crystal, space group, case, functional, remark, result
U3NiO10, "P-1, #2", -, r2SCAN+U, -, mean atoms-in-molecules (AIM) basin volume for Ni 9.0 Å^3; mean atoms-in-molecules (AIM) basin volume for U 14.6 Å^3; mean atoms-in-molecules (AIM) basin volume for O 14.9 Å^3
Er2TbCeN4, "P2/m, #10", -, r²SCAN, -, V/N 15 Å³/atom
ScPt5Si, P4/mmm, -, r²SCAN, -, ħω_p 4.5 eV; rms electron speed at EF 0.62 ×10⁶ m/s; N(EF) for both spins 0.31 per eV per atom; electron–phonon coupling constant λ 0.17; electron-phonon coupling parameter for transport 0.18; phonon energy at which the cumulative transport electron-phonon coupling reaches half its total 13 meV
ScHf2P2, P4/mbm, -, r²SCAN, -, imaginary dielectric function ε2 (interband only) at 3 eV 12; imaginary dielectric function ε2 (interband only) at 5 eV 11
AgTa(AsO4)2, P-3m1, -, r2SCAN shifted to the HSE06 gap, -, direct-transition absorption onset at α = 1 × 10⁴ cm⁻¹ 4.90 eV; computed excess of the optical onset over the energy gap 0.33 eV; direct-transition absorption onset at α = 10 × 10⁴ cm⁻¹ 5.48 eV; 589 nm absorption coefficient due to k-conserving transitions 0.00 per μm; photovoltaic efficiency limit of a 0.5 μm film from direct optical transitions 0.0 %
FeRbSe2, "C2/c, #15", "neutral Se-site vacancy (VSe), 32 atoms per supercell, pure elements as reference", DFT-LDA, doubtful: it includes the strain energy of another functional's geometry, defect formation energy 2.3 eV
Zn2Pt8Ta, "C2/m, #12", -, r²SCAN, -, DOS at the Fermi level 0.70 per eV per atom
orthorhombic GeS(100) grown on cubic LaN(100), -, -, r2SCAN+rVV10 with HSE06 band edges, -, valence band offset Ev(GeS) − Ev(LaN) 0.10 eV; conduction band offset Ec(GeS) − Ec(LaN) 1.15 eV
hexagonal SrPd5(10-10) contact on tetragonal CdSnP2(110), -, -, r2SCAN+rVV10 with HSE06 band edges, this method failed a lab check: a barrier's change between two metals on one substrate, n-type Schottky barrier height 0.250 eV; p-type Schottky barrier height 0.949 eV
AlGa3SbAs3, "Pm, #6", -, r²SCAN, -, density 4.991 g/cm^3; ⟨dNN⟩ 2.477 Å; lattice parameter a 6.724 Å; b-axis lattice constant 4.081 Å; c 7.065 Å; conventional unit cell angle β 90.01 degrees
TiAlCa2Si2O9F, "P1, #1", at 600 kelvin, r²SCAN, -, phonon frequency below which 50% of the heat is carried 124 cm⁻¹; phonon frequency below which 90% of the heat is carried 400 cm⁻¹
V2NaBr6, "C2/m, #12", -, r2SCAN+U+rVV10, -, average partial charge on sodium by Bader partitioning 0.88 e; average partial charge on vanadium by Bader partitioning 1.51 e; average partial charge on bromine by Bader partitioning -0.65 e